DFT results

Calculations on a neutral La vacancy in La2RhNi8Al (Cmmm) (36-atom cell, from the pure elements) with OFR2 (remark: doubtful: it includes the strain energy of another functional's geometry) yield a formation energy of 4.85 eV.
Calculations on tetragonal Ba<sub>2</sub>ZnGa<sub>7</sub> intermetallic (P-4m2, No. 115) with r²SCAN yield a states at the Fermi level of 0.31 per eV per atom.
With r²SCAN+rVV10, we obtain for F-43m BeTe(110) on I-42d ZnGeAs2(110), fit 4 (remark: this method missed its lab check) a valence offset (film less substrate) of -0.32 eV and a conduction offset (film less substrate) of 1.12 eV.
Calculations on tetragonal MgPt<sub>4</sub> intermetallic (I4/m, No. 87) with r²SCAN yield a net spin moment (with spin-orbit coupling) of 0.00 μB per formula unit.
Calculations on rhombohedral calcium platinum silicide Ca<sub>2</sub>Pt<sub>3</sub>Si (R-3m, No. 166) with r²SCAN yield a volume of 17.9 Å³ per atom.
Calculations on tetragonal aluminum chromium sulfide Al<sub>2</sub>CrS<sub>4</sub> (I-4, No. 82) (calculated at 300 K) with r²SCAN yield a lattice thermal conductivity within one 100 nm grain (a) of 3.9 W/(m K), a lattice thermal conductivity within one 100 nm grain (b) of 3.9 W/(m K) and a lattice thermal conductivity within one 100 nm grain (c) of 3.7 W/(m K).
Calculations on monoclinic H<sub>3</sub>O<sub>9</sub>NdS<sub>2</sub> (P2<sub>1</sub>/c, No. 14) with r²SCAN+rVV10 yield a mean Bader charge (Nd) of 2.37 e, a mean Bader charge (H) of 0.69 e, a mean Bader charge (S) of 4.08 e and a mean Bader charge (O) of -1.40 e.
With r²SCAN, we obtain for Zr<sub>2</sub>Pd on a Ge(110) substrate an interface energy of -0.16 J/m².
Calculations on tetragonal BaLaMg<sub>2</sub>Rh intermetallic (P4/mmm, No. 123) with r²SCAN yield a reflectance (450 nm) of 47 %, a reflectance (550 nm) of 50 %, a reflectance (633 nm) of 50 % and a reflectance (650 nm) of 50 %.
Calculations on a-Ge<sub>11</sub>Se<sub>18</sub>Te<sub>71</sub> with r²SCAN+rVV10 (remark: a learned potential made the glass) yield a density of 5.35 g/cm³.
With r²SCAN, we obtain for ZnSnTeO6 (P42nm) a formation energy of -1.48 eV per atom.
With r²SCAN+rVV10, we obtain for rhombohedral C<sub>21</sub>H<sub>30</sub>CuF<sub>6</sub>Sb (R3, No. 146) a mean Bader charge (Cu) of 0.64 e, a mean Bader charge (C) of -0.04 e, a mean Bader charge (Sb) of 3.39 e, a mean Bader charge (H) of 0.04 e and a mean Bader charge (F) of -0.73 e.
With r²SCAN+rVV10, we obtain for monoclinic potassium indium neptunium bromide K<sub>2</sub>InNpBr<sub>8</sub> (P2/m, No. 10) a calculated band gap of 1.03 eV.
Calculations on orthorhombic lanthanum silicide La<sub>2</sub>Si<sub>3</sub> (Cmcm, No. 63) with r²SCAN yield a mean Bader basin volume (La) of 23.9 Å³ and a mean Bader basin volume (Si) of 22.8 Å³.
Calculations on Ta3Fe4Ga (R-3m) with r²SCAN yield a states at the Fermi level of 0.40 per eV per atom.
With r²SCAN, we obtain for orthorhombic LaCu<sub>6</sub>Zn<sub>6</sub> intermetallic (Immm, No. 71) a nearest neighbours (Cu–Cu) of 2.43 Å, a nearest neighbours (Cu–Zn) of 2.51 Å, a nearest neighbours (Zn–Zn) of 2.59 Å and a nearest neighbours (La–Zn) of 3.06 Å.